DFT results

Crystal	Symmetry	Method	Remark	Pugh ratio (K/G)	Compressional wave velocity [km s⁻¹]	Speed of sound (transverse waves) [km s⁻¹]	Average elastic wave velocity v_m [km s⁻¹]	Debye temperature [K]	κ_min [W/mK]
monoclinic La6P3Se2S	C2/m	r²SCAN+rVV10	metallic, and in good metals electrons carry most of the heat	1.76	4.95	2.81	3.13	309	0.65
CoGa2	Fddd	r²SCAN	metallic, and in good metals electrons carry most of the heat	2.25	4.78	2.53	2.82	348	0.94